DFT results

PBE+U run on NaFe₅Ta₄O₁₈ (Cm, no. 8) finished: volume of the unit cell = 628.3 Å³, number of atoms in the cell = 56
rev-vdW-DF2 run on ordered Sr₀.₅Ca₀.₅Br₁.₅Cl₀.₅ (R3m, no. 160) finished: volume of the unit cell (hexagonal axes) = 554.5 Å³, number of atoms in the cell = 18
PET-OMat-S (machine-learned potential) run on MgCe₆Sn (P4/mmm, no. 123) finished: volume of the unit cell = 222.7 Å³, number of formula units Z = 1
DFT (r2SCAN) run on Zr2SnO6 (P-31m) finished: volume of the unit cell (9 atoms) = 111.0 Å³, volume per atom = 12.33 Å³
DFT (PBE) run on BaGeO₂S (P4/mmm, no. 123) finished: volume of the unit cell = 81.95 Å³, number of formula units Z = 1
DFT (PBEsol) run on Hf₂Zr₃SiCN₃ (Imm2, no. 44) finished: volume of the unit cell (Z = 2) = 264.1 Å³
rev-vdW-DF2 run on In4Ga4Se7Te (P3m1) finished: volume of the unit cell = 449.1 Å³, number of formula units Z = 1, volume per atom = 28.07 Å³
DFT (PBEsol) run on ordered Ba₀.₅Sr₀.₅TiO₃ (P4mm, no. 99) finished: volume of the unit cell = 122.3 Å³, number of atoms in the cell = 10
DFT (r2SCAN) run on Sc₂TcPt (Fm3̄m, no. 225) finished: volume of the unit cell = 270.7 Å³, number of formula units Z = 4
Stillinger-Weber (force field) run on CdHgS2 (R3m) finished: volume of the unit cell (hexagonal axes) = 599.6 Å³, number of atoms in the cell = 24
DFT (r2SCAN) run on NaMn₄CoBi₄ (C2/m, no. 12) finished: volume of the unit cell = 454.6 Å³, number of atoms in the cell = 20
PET-OMat-S (machine-learned potential) run on ScPtCu4 (F-43m) finished: volume of the unit cell = 328.3 Å³, number of atoms in the cell = 24, volume per atom = 13.68 Å³
r2SCAN+rVV10 run on LaBi₃S₆ (Pmn2₁, no. 31) finished: volume of the unit cell (Z = 6) = 1499 Å³
DFT (r2SCAN) run on Zr₂Si (dizirconium silicide) (I4/mcm, no. 140) finished: volume of the unit cell = 232.4 Å³, number of atoms in the cell = 12
DFT (r2SCAN) run on Ba2GdInTe5 (Cmc21) finished: volume of the unit cell = 1346 Å³, number of formula units Z = 4
PET-OMAD-S (machine-learned potential) run on A15 niobium stannide (Pm3̄n, no. 223) finished: volume of the unit cell (Z = 2) = 145.4 Å³
DFT (r2SCAN) run on HfV₂C₂ (R3̄m, no. 166) finished: volume of the unit cell (hexagonal axes, 15 atoms) = 173.7 Å³
DFT (r2SCAN) run on AgP₂O₆ (Cmcm, no. 63) finished: volume of the unit cell = 453.6 Å³, number of formula units Z = 4
DFT (r2SCAN) run on ThGe (P6₃/mmc, no. 194) finished: volume of the unit cell (Z = 2) = 116.6 Å³
PET-OMAD-S (machine-learned potential) run on half-Heusler titanium cobalt antimonide finished: volume of the unit cell = 196.9 Å³, number of atoms in the cell = 12
DFT (r2SCAN) run on MnPd₇Sb₂Te₂ (I4/mmm, no. 139) finished: volume of the unit cell = 482.9 Å³, number of atoms in the cell = 24, volume per atom = 20.12 Å³
PET-MAD-S 1.6 (machine-learned potential) run on BaRa₃Pd₂O₆ (C2, no. 5) finished: volume of the unit cell (Z = 2) = 441.2 Å³
DFT (r2SCAN) run on Sr₄PtAu₃ (Pmm2, no. 25) finished: volume of the unit cell (Z = 1) = 229.4 Å³
DFT (PBEsol) run on Pb4Sn2S3Se3 (Cm) finished: volume of the unit cell = 634.0 Å³, number of formula units Z = 2
DFT (r2SCAN) run on NbAs2 (C2/m) finished: volume of the unit cell (12 atoms) = 218.6 Å³
PET-OMat-S+D3(BJ) (machine-learned potential) run on ordered SrSe₀.₂₅S₀.₇₅ (Pm3̄m, no. 221) finished: volume of the unit cell (8 atoms) = 221.4 Å³
DFT (r2SCAN) run on TcNi₂B₂ (Imm2, no. 44) finished: volume of the unit cell = 91.80 Å³, number of atoms in the cell = 10
vdW-DF2 run on IrNiSb (P4/nmm, no. 129) finished: volume of the unit cell (Z = 2) = 105.0 Å³
DFT (PBE) run on MgNiF4 (Cmmm) finished: volume of the unit cell = 137.1 Å³, number of formula units Z = 2
SG4 run on hexagonal zinc(II) sulfide finished: volume of the unit cell = 76.88 Å³, number of atoms in the cell = 4
DFT (PBE) run on Be₃HgS₂Te₂ (R3m, no. 160) finished: volume of the unit cell (hexagonal axes, Z = 3) = 516.8 Å³, volume per atom = 21.53 Å³
MACE-MPA-0 (machine-learned potential) run on Ba₂Ca₄TiO₈ (I4/mmm, no. 139) finished: volume of the unit cell = 507.5 Å³, number of atoms in the cell = 30